First-principles data

1. Sn₂ScKO₆ (No. 25): DFT-PBE unit cell volume 140.6 Å³, number of atoms in the cell 10
2. Heusler MnPd₂Ge: DFT-r2SCAN unit cell volume 236.8 Å³, number of formula units Z 4, volume per atom 14.80 Å³
3. AuZr₃N (No. 221): DFT-PBEsol unit cell volume 85.77 Å³, number of atoms in the cell 5, volume per atom 17.15 Å³
4. Co₄CrTi₃Si₄ (No. 6): DFT-PBEsol unit cell volume (Z = 1) 147.2 Å³
5. TiZrCu₄Gd₄La₄O₂₀ (No. 2): r2SCAN+U unit cell volume 439.3 Å³, number of formula units Z 1
6. AuCu₃Ge (No. 63): DFT-r2SCAN unit cell volume (20 atoms) 275.8 Å³
7. Lu2AlSn3O6 (C2/m): MACE-MPA-0 (machine-learned potential) unit cell volume (Z = 2) 363.3 Å³
8. AlCuPt₂ (No. 123): DFT (LDA) unit cell volume 53.27 Å³, number of formula units Z 1
9. NbHfCN (No. 160): DFT-PBEsol unit cell volume (hexagonal axes) 135.0 Å³, number of atoms in the cell 12, volume per atom 11.25 Å³
10. ZnCuY₂Sb₂O₂ (No. 115): BEEF-vdW unit cell volume 157.7 Å³, number of atoms in the cell 8
11. rutile NiF2 (P42/mnm): vdW-DF3-opt2 unit cell volume 66.66 Å³, number of atoms in the cell 6, volume per atom 11.11 Å³
12. AlInY₄ (No. 187): PET-OMat-S (machine-learned potential) unit cell volume 164.8 Å³, number of atoms in the cell 6
13. Au3In2Ga (Cmcm): DFT-r2SCAN unit cell volume 481.9 Å³, number of atoms in the cell 24
14. Ca₂OsLiO₆ (No. 225): DFT-PBE unit cell volume 462.3 Å³, number of atoms in the cell 40
15. ZrBiO₄ (No. 2): r2SCAN+rVV10 unit cell volume (24 atoms) 312.7 Å³, volume per atom 13.03 Å³
16. GaIr₂TiLa (No. 119): PET-OMat-S (machine-learned potential) unit cell volume (10 atoms) 195.8 Å³